Calculated properties

Y₃InS₆ (Cmc2₁) was studied in HSE06, where its longest distance from S to its first shell of neighbours equals 2.909 Å.